Calculated properties

| crystal | space group | functional | result |
|---|---|---|---|
| Nb6O13 | C2/m | r2SCAN meta-GGA | per-atom electron population of the occupied Nb(4d) states 2.7; niobium 4d band centre (filled states only, Fermi level at zero) -5.95 eV; per-atom electron population of the occupied O(2p) states 4.8; oxygen 2p band centre (filled states only, Fermi level at zero) -5.90 eV |
| BaAg3In4 | P4/mmm | r2SCAN meta-GGA | per-atom electron population of the occupied Ba(5p) states 6.0; barium 5p band centre (filled states only, Fermi level at zero) -13.86 eV; per-atom electron population of the occupied Ag(4d) states 9.8; silver 4d band centre (filled states only, Fermi level at zero) -5.13 eV; per-atom electron population of the occupied In(5s) states 1.3; indium 5s band centre (filled states only, Fermi level at zero) -5.24 eV |
| Ba6Rh2Te | P-31m | r2SCAN meta-GGA | per-atom electron population of the occupied Te(5p) states 5.4; tellurium 5p band centre (filled states only, Fermi level at zero) -3.02 eV |
| CsK2Al3F12 | R-3m | r2SCAN meta-GGA | per-atom electron population of the occupied Cs(5p) states 5.9; cesium 5p band centre (filled states only, valence band top at zero) -3.75 eV; per-atom electron population of the occupied K(3p) states 6.0; potassium 3p band centre (filled states only, valence band top at zero) -10.17 eV; per-atom electron population of the occupied Al(3p) states 0.5; aluminum 3p band centre (filled states only, valence band top at zero) -3.63 eV |